Simulation summary

* amorphous Nb32Ba9Te59 oxide: r2SCAN+rVV10 (remark: a learned potential made the glass) optical dielectric constant 4.36, ε_s 24.6
* Mg4Mo3WN8 (Imm2), -3% biaxial strain in the (001) plane: MGGAC electron effective mass 0.58 m0
* Rb5YO4 (Pmmn, #59): r2SCAN+rVV10 effective hole mass parallel to a 2.7 m0, effective mass of holes in the b direction 7.8 m0, m_h* (∥ c) 9.1 m0
* Rb2Tl2GeO4 (P21/m, #11): r2SCAN+rVV10 average Rb Bader charge 0.84 e, average Tl Bader charge 0.62 e, average Ge Bader charge 2.36 e, average O Bader charge -1.32 e
* Cu3Ga3Te4Se2 (C2), Se on Te's site, site 4c at 0.08 0.75 0.09, in the growth that favours it most: r2SCAN+rVV10 with HSE06 band edges formation energy with the Fermi level at midgap -0.01 eV
* Au2AgGa2 (P-3m1): PBEsol+SOC density of states N(E) averaged over approximately E_F ± 0.2 eV 0.288 states/eV per atom
* SrCuSi (Immm): DFT-r2SCAN mean atomic volume 23 Å^3/atom
* Ga2Al3P3Sb2 (Cm, #8), Mg replacing Ga (site 1 of 2), 1 in 6: SevenNet-0+D3(BJ) (machine-learned potential) energy of substitution -0.3 eV